Simulation summary

With r²SCAN, we obtain for monoclinic Gd2WO6 in P2/c, #13 (at 300 K) a frequency below which phonons contribute 50% of κL in 100 nm grains of 64 cm^-1 and a frequency below which phonons contribute 90% of κL in 100 nm grains of 171 cm^-1.
With r²SCAN, we obtain for Al2O3 in Pbca (at 600 K) a frequency below which phonons contribute 50% of κL in 100 nm grains of 169 cm^-1 and a frequency below which phonons contribute 90% of κL in 100 nm grains of 440 cm^-1.
With r2SCAN+U, we obtain for monoclinic La2CoGeO6 in P21/c, #14 (at 600 K) a frequency below which phonons contribute 50% of κL in 100 nm grains of 63 cm^-1 and a frequency below which phonons contribute 90% of κL in 100 nm grains of 381 cm^-1.
With r²SCAN, we obtain for Cu2BeSiS4 in I-42m (at 300 K) a frequency below which phonons contribute 50% of κL in 100 nm grains of 79 cm^-1 and a frequency below which phonons contribute 90% of κL in 100 nm grains of 181 cm^-1.
Calculations on orthorhombic Ag2GaSbS4 in Pmn21, #31 (at 300 K) with r²SCAN yield a frequency below which phonons contribute 50% of κL in 100 nm grains of 28 cm^-1 and a frequency below which phonons contribute 90% of κL in 100 nm grains of 139 cm^-1.
With r²SCAN, we obtain for defect zincblende Si3P4 (at 600 K) a frequency below which phonons contribute 50% of κL in 100 nm grains of 121 cm^-1 and a frequency below which phonons contribute 90% of κL in 100 nm grains of 226 cm^-1.
With r²SCAN, we obtain for CuRhSnSe4 in Imma (at 300 K) a frequency below which phonons contribute 50% of κL in 100 nm grains of 46 cm^-1 and a frequency below which phonons contribute 90% of κL in 100 nm grains of 125 cm^-1.
Calculations on tetragonal Si2BAs in I-42d, #122 (at 300 K) with r²SCAN yield a frequency below which phonons contribute 50% of κL in 100 nm grains of 129 cm^-1 and a frequency below which phonons contribute 90% of κL in 100 nm grains of 271 cm^-1.
With r2SCAN+rVV10, we obtain for tetragonal AgAlSnSe4 in I-4, #82 (at 300 K) a frequency below which phonons contribute 50% of κL in 100 nm grains of 32 cm^-1 and a frequency below which phonons contribute 90% of κL in 100 nm grains of 69 cm^-1.
Calculations on monoclinic SrZnAs2O7 in P21/c, #14 (at 300 K) with r²SCAN yield a frequency below which phonons contribute 50% of κL in 100 nm grains of 52 cm^-1 and a frequency below which phonons contribute 90% of κL in 100 nm grains of 153 cm^-1.
Calculations on weberite-type Nd3NbO7 in Pnma, #62 (at 600 K) with r²SCAN yield a frequency below which phonons contribute 50% of κL in 100 nm grains of 70 cm^-1 and a frequency below which phonons contribute 90% of κL in 100 nm grains of 352 cm^-1.
Calculations on trigonal MgSnTeO6 in P-31c, #163 (at 600 K) with r²SCAN yield a frequency below which phonons contribute 50% of κL in 100 nm grains of 114 cm^-1 and a frequency below which phonons contribute 90% of κL in 100 nm grains of 267 cm^-1.
With r²SCAN, we obtain for orthorhombic Ca3TaN3 in Cmcm, #63 (at 600 K) a frequency below which phonons contribute 50% of κL in 100 nm grains of 76 cm^-1 and a frequency below which phonons contribute 90% of κL in 100 nm grains of 279 cm^-1.
Calculations on Ba4O3F2 in C2/m (at 300 K) with r²SCAN yield a frequency below which phonons contribute 50% of κL in 100 nm grains of 55 cm^-1 and a frequency below which phonons contribute 90% of κL in 100 nm grains of 191 cm^-1.
Calculations on rhombohedral Y3Mg2VS8 in R-3m, #166 (at 600 K) with r²SCAN yield a frequency below which phonons contribute 50% of κL in 100 nm grains of 54 cm^-1 and a frequency below which phonons contribute 90% of κL in 100 nm grains of 133 cm^-1.
With r²SCAN, we obtain for monoclinic Mg3PdO2(BO3)2 in C2/m, #12 (at 300 K) a frequency below which phonons contribute 50% of κL in 100 nm grains of 159 cm^-1 and a frequency below which phonons contribute 90% of κL in 100 nm grains of 302 cm^-1.
Calculations on orthorhombic Sr2CoInO5 in Cmc21, #36 (at 600 K) with r2SCAN+U yield a frequency below which phonons contribute 50% of κL in 100 nm grains of 83 cm^-1 and a frequency below which phonons contribute 90% of κL in 100 nm grains of 306 cm^-1.
With r²SCAN, we obtain for tetragonal ordered Hg0.5Cd0.25Zn0.25S in I-42m, #121 (at 300 K) a frequency below which phonons contribute 50% of κL in 100 nm grains of 57 cm^-1 and a frequency below which phonons contribute 90% of κL in 100 nm grains of 125 cm^-1.
With r²SCAN, we obtain for monoclinic CaBi4O9 in P2/c, #13 (at 300 K) a frequency below which phonons contribute 50% of κL in 100 nm grains of 42 cm^-1 and a frequency below which phonons contribute 90% of κL in 100 nm grains of 278 cm^-1.
Calculations on pyrochlore Er2Mn2O7 (at 300 K) with r2SCAN+U yield a frequency below which phonons contribute 50% of κL in 100 nm grains of 85 cm^-1 and a frequency below which phonons contribute 90% of κL in 100 nm grains of 350 cm^-1.
With r²SCAN, we obtain for orthorhombic Pr4O4Se3 in Amm2, #38 (at 600 K) a frequency below which phonons contribute 50% of κL in 100 nm grains of 68 cm^-1 and a frequency below which phonons contribute 90% of κL in 100 nm grains of 357 cm^-1.
With r²SCAN, we obtain for tetragonal Hf(P2S6)2 in I41/a, #88 (at 300 K) a frequency below which phonons contribute 50% of κL in 100 nm grains of 43 cm^-1 and a frequency below which phonons contribute 90% of κL in 100 nm grains of 176 cm^-1.
With r2SCAN+rVV10, we obtain for rhombohedral RbNdSe2 in R-3m, #166 (at 300 K) a frequency below which phonons contribute 50% of κL in 100 nm grains of 58 cm^-1 and a frequency below which phonons contribute 90% of κL in 100 nm grains of 136 cm^-1.
With r²SCAN, we obtain for rhombohedral SrZn(SO4)2 in R-3, #148 (at 300 K) a frequency below which phonons contribute 50% of κL in 100 nm grains of 74 cm^-1 and a frequency below which phonons contribute 90% of κL in 100 nm grains of 189 cm^-1.